{"compound": "BaHf5Sn3", "space_group": "P4/mmm", "method": "DFT (r2SCAN)", "unit cell volume (Z = 1) [Å³]": 229.0}
{"compound": "Na2Ba6Si4O15", "space_group": "P21/c", "method": "DFT (r2SCAN)", "unit cell volume (Z = 2) [Å³]": 823.0}
{"compound": "cubic GeTe", "space_group": "Fm-3m", "method": "DFT (PBE)", "unit cell volume (Z = 4) [Å³]": 217.2}
{"compound": "CuKSSe2Ti", "space_group": "P21/m", "method": "DFT (r2SCAN)", "unit cell volume (12 atoms) [Å³]": 266.3}
{"compound": "BaHNSr", "space_group": "P21/m", "method": "r2SCAN+rVV10", "unit cell volume [Å³]": 168.2, "number of atoms in the cell": 8}
{"compound": "Ca3F2Nb4O12", "space_group": "R-3m", "method": "DFT (r2SCAN)", "unit cell volume (hexagonal axes, 63 atoms) [Å³]": 850.5}
{"compound": "BiBr6MgTl", "space_group": "P312", "method": "AM05", "unit cell volume (9 atoms) [Å³]": 311.6, "volume per atom [Å³]": 34.62}
{"compound": "AlNi2", "space_group": "I4/mmm", "method": "DFT (LDA)", "unit cell volume [Å³]": 65.47, "number of atoms in the cell": 6}
{"compound": "Al2Co3Cu3", "space_group": "Amm2", "method": "EAM (force field)", "unit cell volume [Å³]": 202.7, "number of atoms in the cell": 16}
{"compound": "CoGe", "space_group": "P63/mmc", "method": "MS2", "unit cell volume (Z = 2) [Å³]": 52.95}
{"compound": "HfNiY", "space_group": "P4/nmm", "method": "DFT (r2SCAN)", "unit cell volume [Å³]": 129.0, "number of atoms in the cell": 6}
{"compound": "Bi2S6Sr", "space_group": "P-31m", "method": "SevenNet-l3i5 (machine-learned potential)", "unit cell volume (9 atoms) [Å³]": 255.8}